[HSE06] K2CoO3 [P21/m]: calculated minimum vertical gap between the valence and conduction bands = 3.14 eV